MEAM (force field) run on Ti₂Al(101̄0) surface (space group P6₃/mmc, #194), 3.9 Å thick film finished: surface energy = 1.6 J/m2
PET-OMat-S (machine-learned potential) run on V₄CN₃ (space group Cmm2, #35) finished: lowest optical phonon at the zone centre (negative if imaginary) = 299.4 cm⁻¹